## Ge3 Se2 Te1 (C2/m)
Meep, on r2SCAN+rVV10 results
extinction ratio of the wire grid at 365 nm: 46.0 dB
wire-grid polarizer transmittance at 365 nm: 61 %

## Ga1 Ir1 O4 (I4₁md)
Meep, on r2SCAN results
extinction ratio of the wire grid at 365 nm: 6.3 dB
wire-grid polarizer transmittance at 365 nm: 74 %

## Ir1 N1 W2 (P-6m2)
Meep, on r2SCAN results
extinction ratio of the wire grid at 365 nm: 49.2 dB
wire-grid polarizer transmittance at 365 nm: 60 %

## Be1 Li1 Rb1 Te2 (Cmme)
Meep, on r2SCAN+rVV10 with the gap of HSE06 results
extinction ratio of the wire grid at 365 nm: 0.6 dB
wire-grid polarizer transmittance at 365 nm: 96 %

## GdIr2Si2 (P4/nmm)
Meep, on r2SCAN+rVV10 results
extinction ratio of the wire grid at 365 nm: 24.1 dB
wire-grid polarizer transmittance at 365 nm: 65 %